{"compound": "Tl4InSbCl12", "space_group": "P4/mmm", "method": "r2SCAN+rVV10", "mean Bader charge (Tl) [e]": 0.79, "mean Bader charge (In) [e]": 1.73, "mean Bader charge (Sb) [e]": 2.34, "mean Bader charge (Cl) [e]": -0.60}
{"compound": "NiAl1−xZnx (x = 0.5)", "space_group": "Pm-3m", "system": "statistically disordered mixed crystal", "method": "r²SCAN", "mean nearest neighbour distances (Ni–Al) [Å]": 2.47, "mean nearest neighbour distances (Ni–Zn) [Å]": 2.48}
{"compound": "sodium palladium hydride (Na3PdH5)", "space_group": "P4/mbm", "method": "r²SCAN", "distance to the next valence band [eV]": 0.48}
{"compound": "intermetallic Fe3Co4", "space_group": "R-3m", "method": "r²SCAN", "mean Bader basin volume (Fe) [Å³]": 10.9, "mean Bader basin volume (Co) [Å³]": 11.7}
{"compound": "MgAgSe2O6", "space_group": "C2/m", "method": "PBEsol", "lowest optical phonon at the zone centre (negative if imaginary) [cm⁻¹]": 98.70}
{"compound": "magnesium iridium silicide (Mg3IrSi3)", "space_group": "C2/m", "method": "r²SCAN", "states at Fermi level with spin-orbit coupling [per eV per atom]": 0.27, "cohesive energy with spin-orbit coupling [eV/atom]": 3.99}
{"compound": "chalcopyrite lithium indium ditelluride", "space_group": "I-42d", "method": "r2SCAN+D3", "volume [Å³/atom]": 33}
{"compound": "cadmium(II) sulfide", "space_group": "Cmc21", "method": "LAK", "calculated band gap [eV]": 2.0, "observed": "CdS (phase not stated): band gap = 2.4 eV (direct, bulk)"}
{"compound": "calcium manganese sulfide (Ca4MnS5)", "space_group": "I-4", "method": "r2SCAN+rVV10", "volume [Å³/atom]": 29}
{"compound": "trigonal Si3N4 (10-10)/monoclinic Bi2In4S9 (001)", "method": "r2SCAN+rVV10", "work of separation [J/m²]": 1.63, "shortest distance across [Å]": 2.04, "interface dipole [eV]": 0.490}
{"compound": "MgLi2SiS4", "space_group": "C2", "method": "r²SCAN", "remark": "doubtful: it includes the strain energy of another functional's geometry", "energy relative to the I-42m order [meV/atom]": -10.54}
{"compound": "NbCr3Ga2C2", "space_group": "P3m1", "method": "r2SCAN with spin–orbit coupling", "spin magnetisation [T]": 0.17}
{"compound": "amorphous Ta41Zr35Ti24 oxide", "method": "r²SCAN", "remark": "a learned potential made the glass", "static dielectric constant": 22.483}
{"compound": "Rb8As2Te", "space_group": "Immm", "method": "r2SCAN+rVV10", "volume [Å³/atom]": 40}
{"compound": "Ta2Nb2CN", "space_group": "Imm2", "method": "PBEsol", "calculated band gap [eV]": 0.0}
{"compound": "Na4TiS4", "space_group": "P-421c", "method": "r²SCAN", "energy of formation [eV/atom]": -1.4}
{"compound": "(100) intermetallic Rh2CuZn3 surface", "space_group": "Cmmm", "method": "r2SCAN+rVV10", "surface energy [J/m2]": 2.1}
{"compound": "cesium potassium aluminum arsenide (CsK2AlAs2)", "space_group": "Ibam", "method": "HSE06", "calculated least direct gap [eV]": 1.14, "calculated band gap with spin-orbit coupling [eV]": 1.14}
{"compound": "vanadium tungsten silicide (V2WSi2)", "space_group": "P4/mbm", "method": "r²SCAN", "nearest neighbours (Si–Si) [Å]": 2.37, "nearest neighbours (V–Si) [Å]": 2.45, "nearest neighbours (W–Si) [Å]": 2.53}
{"compound": "AgBiSe3", "space_group": "Cmcm", "method": "r2SCAN+rVV10", "mean phonon frequency [cm-1]": 98, "Debye temperature of the mean phonon frequency [K]": 188, "widest phonon gap [cm-1]": 39, "zero point energy [meV/atom]": 18.2, "isochoric specific heat at 298 K [J/(g K)]": 0.220}
{"compound": "Sc3OsC3", "space_group": "Cmcm", "method": "r²SCAN", "mean Bader basin volume (Sc) [Å³]": 10.0, "mean Bader basin volume (Os) [Å³]": 22.2, "mean Bader basin volume (C) [Å³]": 14.3}
{"compound": "intermetallic Zr3Nb2Ga3", "space_group": "P63/mcm", "method": "r²SCAN", "field gradient Vzz (Zr) [×10²¹ V/m²]": -5.25, "field gradient's asymmetry (Zr)": 0.52, "quadrupole coupling size (Zr) [MHz]": 22.3, "highest NQR line (Zr) [MHz]": 6.39, "field gradient Vzz (Nb) [×10²¹ V/m²]": -2.25, "field gradient's asymmetry (Nb)": 0.00}
{"compound": "intermetallic Rh3Zn2Sn", "space_group": "P-3m1", "method": "r²SCAN", "plasma energy [eV]": 4.6, "root mean square Fermi speed [×10⁶ m/s]": 0.67, "states of both spins at Fermi level [per eV per atom]": 0.26, "electron phonon coupling lambda": 0.07, "transport electron phonon coupling": 0.09, "phonon energy below which half of the transport coupling lies [meV]": 16}
{"compound": "Cs4CuAuP2", "space_group": "C2/m", "method": "r2SCAN+rVV10 shifted to the HSE06 gap", "calculated onset above band gap [eV]": 0.22, "onset of direct absorption at 10 per μm [eV]": 2.20, "direct absorption at 589 nm [per μm]": 8.6, "efficiency of an ideal solar cell 0.5 μm thick by direct absorption [%]": 25.2}
{"compound": "AgBiRuO4", "space_group": "Pnma", "method": "r2SCAN+rVV10", "calculated band gap [eV]": 0.3}
{"compound": "Ba6CuIn2N", "space_group": "C2/m", "method": "r²SCAN", "states at the Fermi level [per eV per atom]": 0.58}
{"compound": "gold niobium sulfide (AuNbS2)", "space_group": "P63/mmc", "method": "r²SCAN", "elastic constant (C11) [GPa]": 163, "elastic constant (C12) [GPa]": 47.5, "elastic constant (C13) [GPa]": 79.2, "elastic constant (C33) [GPa]": 405, "elastic constant (C44) [GPa]": 26.8}
{"compound": "rubidium cadmium indium chloride (RbCd2InCl6)", "space_group": "C2/c", "method": "r2SCAN+rVV10", "field gradient Vzz (Rb) [×10²¹ V/m²]": 2.01, "field gradient's asymmetry (Rb)": 0.50, "quadrupole coupling size (Rb) [MHz]": 6.50, "highest NQR line (Rb) [MHz]": 3.38, "field gradient Vzz (Cd) [×10²¹ V/m²]": -8.62, "field gradient's asymmetry (Cd)": 0.64}
{"compound": "CaLa2Sc", "space_group": "P4/mmm", "method": "r²SCAN", "resistivity times mean free path along worst axis [×10⁻¹⁶ Ω m²]": 20.7, "spin polarisation of current [%]": 15}
{"compound": "cubic BP (110) on orthorhombic RbO (011)", "method": "r2SCAN+rVV10 with HSE06 band edges", "valence offset (film less substrate) [eV]": -0.357, "conduction offset (film less substrate) [eV]": -1.91}
{"compound": "intermetallic Sr4CaAg", "space_group": "C2/c", "method": "r²SCAN", "electrons per atom (filled shells, Ag 4d)": 9.9, "band centre from the Fermi level (filled shells, Ag 4d) [eV]": -5.01}
{"compound": "hafnium tungsten silicide (Hf2WSi2)", "space_group": "P4/mbm", "method": "MS-PBEl", "density of states within about 0.2 eV of the Fermi level [states/eV per atom]": 0.285}